CuV2Se4 (space group C2/m) by r²SCAN → unit cell volume (Z = 2) 251.6 Å³
Zn3Al2S6 (space group R3) by SevenNet-l3i5 (machine-learned potential) → unit cell volume (hexagonal axes) 703.7 Å³, number of formula units Z 3
Y2AlVO6 (space group P2_1/c) by r²SCAN → unit cell volume 214.6 Å³, number of formula units Z 2
scandium fluoride (space group Pm-3m) by vdW-DF2 → unit cell volume 69.01 Å³, number of atoms in the cell 4
Ga7P5Sb2 (space group R3m) by GFN1-xTB (tight binding) → unit cell volume (hexagonal axes, Z = 3) 1017 Å³
SrSc2O4 (space group Fd-3m) by PET-MAD-S 1.6 (machine-learned potential) → unit cell volume 792.4 Å³, number of atoms in the cell 56
calcium fluoride (space group Pnnm) by PET-OMAD-S (machine-learned potential) → unit cell volume 93.94 Å³, number of formula units Z 2
LiAu2PbSn2 (space group R3m) by GGA-PBEsol → unit cell volume (hexagonal axes) 424.7 Å³, number of formula units Z 3
SnPbTi2O6 (space group I4mm) by vdW-DF2 → unit cell volume 296.9 Å³, number of atoms in the cell 20
C7H10Se5 (space group P1) by r2SCAN+rVV10 → unit cell volume (22 atoms) 283.8 Å³
iodine trifluoride (space group P-1) by r2SCAN+D3(BJ) → unit cell volume (8 atoms) 135.0 Å³
SrAu4In (space group F-43m) by rev-vdW-DF2 → unit cell volume (24 atoms) 512.6 Å³
Ca2AuN (space group R3m) by HSE → unit cell volume (hexagonal axes) 246.1 Å³, number of atoms in the cell 12
SrCaHf2O6 (space group Imm2) by PBE+U → unit cell volume (20 atoms) 271.6 Å³
NbZnIn2 (space group P4/mmm) by MACE-MPA-0 (machine-learned potential) → unit cell volume (4 atoms) 75.11 Å³
K3Cu3Th2S7 (space group Cmcm) by r2SCAN-L → unit cell volume (60 atoms) 1412 Å³
ZrTiSe4 (space group P-4m2) by GGA-PBE → unit cell volume (6 atoms) 137.5 Å³
CoAg2Cu (space group P4/mmm) by r²SCAN → unit cell volume (4 atoms) 57.73 Å³
SrCa3Ag6Ga2 (space group R3m) by r²SCAN → unit cell volume (hexagonal axes) 789.8 Å³, number of atoms in the cell 36
Ce3Hg (space group I4/mmm) by GGA-PBEsol → unit cell volume (Z = 2) 198.2 Å³
Ta8Ag (space group I4/mmm) by PET-OMat-S (machine-learned potential) → unit cell volume (Z = 2) 328.0 Å³
Sc5Ga3 (space group P6_3/mcm) by PBE0 → unit cell volume (Z = 2) 338.1 Å³, volume per atom 21.13 Å³
BaCu2O2 (space group I4_1/amd) by r2SCAN+U+rVV10 → unit cell volume 323.0 Å³, number of atoms in the cell 20
K4HF3 (space group Pm-3m) by r²SCAN → unit cell volume (8 atoms) 154.9 Å³